First-principles data

Cu2CdO4 [Fddd] / DFT-r2SCAN / conventional cell volume: 665.8 Å³ / number of atoms in the cell: 56
Li2GeSe3 [Cm] / MACE-MPA-0 (machine-learned potential) / conventional cell volume: 592.1 Å³ / number of formula units Z: 4
AuSbS3 [Pbcm] / r²SCAN+rVV10 / conventional cell volume (20 atoms): 453.0 Å³ / volume per atom: 22.65 Å³
tin(IV) selenide [R-3m] / optB88-vdW / conventional cell volume (hexagonal axes): 247.0 Å³ / number of formula units Z: 3
ZrAu2 [I4/mmm] / B3LYP / conventional cell volume (Z = 2): 117.7 Å³
Pb7S6Se [R-3] / PET-MAD-S 1.6 (machine-learned potential) / conventional cell volume (hexagonal axes, Z = 3): 1141 Å³
Na4Ac3SbS8 [R-3m] / r²SCAN+rVV10 / conventional cell volume (hexagonal axes): 1240 Å³ / number of atoms in the cell: 48
NbPtS4 [P2/m] / PBE+D3(BJ) / conventional cell volume: 112.7 Å³ / number of formula units Z: 1 / volume per atom: 18.79 Å³
CaIr3 [P3m1] / DFT-r2SCAN / conventional cell volume: 1293 Å³ / number of atoms in the cell: 76
Sr2SnBi2 [Cmc21] / DFT-PBEsol / conventional cell volume (Z = 4): 701.0 Å³
V2Pd [P4/nmm] / DFT-r2SCAN / conventional cell volume: 82.82 Å³ / number of atoms in the cell: 6
Na2LiNbO4 [P2_1] / DFT-r2SCAN / conventional cell volume: 227.0 Å³ / number of atoms in the cell: 16
manganese thiochromite [C2/m] / DFT-r2SCAN / conventional cell volume: 244.0 Å³ / number of atoms in the cell: 14
PdTcI6 [C2/m] / r²SCAN+rVV10 / conventional cell volume (16 atoms): 546.7 Å³
Cs8Li5Cu3Te8 [Pm] / HSE06+D3 / conventional cell volume: 800.6 Å³ / number of formula units Z: 1
SrMgYTaO6 [F-43m] / DFT-r2SCAN / conventional cell volume (40 atoms): 489.4 Å³